DFT results

Calculations on trigonal TiWP2 in P-3m1 with MS2 yield a cell volume (Z = 1) of 58.48 Å³. Calculations on rock salt SrS with SCAN yield a cell volume (8 atoms) of 219.8 Å³ and a volume per atom of 27.47 Å³. With DFT-PBE, we obtain for monoclinic CsSbCl6 in C2/c a cell volume of 1104 Å³ and a number of formula units Z of 4. Calculations on TaIrSi in F-43m with DFT-PBE yield a cell volume (12 atoms) of 210.5 Å³. Calculations on monoclinic MgCu2Cl6 in C2/m with rVV10 yield a cell volume of 383.5 Å³ and a number of atoms in the cell of 18. Calculations on tetragonal Ti4MoCo3 in P4/mmm with EAM (force field) yield a cell volume (Z = 1) of 119.1 Å³. With DFT-HSE06, we obtain for tetragonal Ag4SnSb in P4mm a cell volume (Z = 1) of 125.5 Å³. With DFT-HSE06, we obtain for Cu3Au-type VIr3 a cell volume of 54.45 Å³ and a number of atoms in the cell of 4. With r²SCAN+rVV10, we obtain for monoclinic NiCr2Se4 in C2/m a cell volume (Z = 2) of 258.3 Å³. Calculations on monoclinic Ba4P2S in Cc with r²SCAN+rVV10 yield a cell volume of 906.1 Å³ and a number of atoms in the cell of 28. With DFT-r2SCAN, we obtain for V4MoMn in P4/mmm a cell volume of 80.46 Å³ and a number of atoms in the cell of 6. Calculations on tetragonal ZrSi2Ge in I4/mmm with PET-OMAD-S (machine-learned potential) yield a cell volume of 128.7 Å³, a number of atoms in the cell of 8 and a volume per atom of 16.09 Å³. With DFT-PBE, we obtain for KNa2AuO2 in Pnnm a cell volume (Z = 2) of 227.0 Å³. Calculations on monoclinic MoOCl2 in C2/m with HSEsol yield a cell volume (16 atoms) of 323.2 Å³. Calculations on hexagonal BN with rev-vdW-DF2 yield a cell volume (Z = 2) of 35.72 Å³ and a volume per atom of 8.931 Å³. With DFT (LDA), we obtain for rhombohedral NaAg2BiBr6 in R3 a cell volume (hexagonal axes, Z = 3) of 834.5 Å³.